First-principles data

| crystal | symmetry | method | static dielectric constant |
|---|---|---|---|
| W₂LaLiO₈ | #2 | r2SCANh | 13.6 |